With r²SCAN+rVV10, we obtain for Bi2MnS4 (C2/m) a magnetic moment per formula unit of 0.00 μB.
Calculations on Mn3Fe2Cr(PO4)6 (P1) with r²SCAN+U yield a magnetic moment per formula unit of 13.00 μB.
With hybrid DFT (HSE06), we obtain for gadolinium niobate (P2/c) (remark: other calculations of this phase find no net moment) a magnetic moment per formula unit of 7.00 μB.
With DFT (r2SCAN), we obtain for the scandium manganese cobalt silicide ScMnCoSi2 (I-4m2) a magnetic moment per formula unit of 3.59 μB.
Calculations on CrF2 (P21/c) with vdW-DF-cx yield a magnetic moment per formula unit of 4.00 μB.
With rev-vdW-DF2, we obtain for marcasite iron ditelluride (Pnnm) a magnetic moment per formula unit of 0.00 μB.
With DFT (r2SCAN), we obtain for CuCrTeO6 (P42nm) a magnetic moment per formula unit of 1.00 μB.
Calculations on Zr30In5BBi18 (P-31m) with DFT (r2SCAN) yield a magnetic moment per formula unit of 0.00 μB.
With PBE+D3, we obtain for LFP (Pnma) (remark: D3 may have made this false; in its own antiferromagnetic order) a magnetic moment per formula unit of 0.00 μB.
With DFT (r2SCAN), we obtain for the hafnium zirconium germanide HfZr2Ge2 (P4/mbm) a magnetic moment per formula unit of 0.00 μB.
Calculations on CoNi2Zn intermetallic (P4/mmm) with DFT (r2SCAN) yield a magnetic moment per formula unit of 0.00 μB.
Calculations on IrRh2Co4Ni intermetallic (I4/mmm) with DFT (r2SCAN) (remark: another spin order may be lower) yield a magnetic moment per formula unit of 11.45 μB.
Calculations on the copper gallium vanadium nitride CuGa2VN4 (Pc) with DFT (r2SCAN) yield a magnetic moment per formula unit of 0.00 μB.
Calculations on the protactinium tantalum oxide PaTaO5 (C2/c) with r²SCAN+rVV10 yield a magnetic moment per formula unit of 0.00 μB.
With DFT (r2SCAN), we obtain for the silver aluminum titanium sulfide AgAlTi2S6 (P-31m) a magnetic moment per formula unit of 0.00 μB.
Calculations on BaCoIn6 (P4/mmm) with DFT (r2SCAN) yield a magnetic moment per formula unit of 0.00 μB.
With DFT (PBE), we obtain for the tantalum cobalt germanide Ta6CoGe2 (I4/mcm) a magnetic moment per formula unit of 0.00 μB.
Calculations on MnPd intermetallic (R-3m) with WC (remark: not the ground state) yield a magnetic moment per formula unit of 4.25 μB.
Calculations on CdTi(BO3)2 (P63/m) with DFT (r2SCAN) yield a magnetic moment per formula unit of 0.00 μB.
Calculations on the aluminum germanide AlGe (Pnnm) with DFT (r2SCAN) yield a magnetic moment per formula unit of 0.00 μB.
Calculations on the platinum cobalt germanide PtCo3Ge2 (P-6m2) with N12 (remark: another spin order may be lower) yield a magnetic moment per formula unit of 1.29 μB.
Calculations on MnFe2Co2 intermetallic (C2/m) with DFT (PBEsol) (remark: another spin order may be lower) yield a magnetic moment per formula unit of 10.70 μB.
With r²SCAN+U, we obtain for Na2TlNpBr6 (R3) a magnetic moment per formula unit of 4.0 μB.
With DFT (r2SCAN), we obtain for BaNb4O3N2 (I4/mmm) a magnetic moment per formula unit of 0.00 μB.